Calculated properties

ZrOF2·2H2O [No. 58]
functional: r²SCAN, of the electrons alone, at long wavelengths
birefringence: 0.346
refraction index: 1.646